r2SCAN with HSE06's shift predicts that non-crystalline Hf16.9Al11.2La4.7Si3.2O64 (remark: a learned potential made the glass) has a calculated Tauc gap of 5.698 eV and a refractive index at 633 nm of 1.930.

r2SCAN with HSE06's shift gives amorphous Ge42As20S38 (remark: a learned potential made the glass; this method failed a lab check: Tauc gap, between like materials) a calculated Tauc gap of 0.960 eV.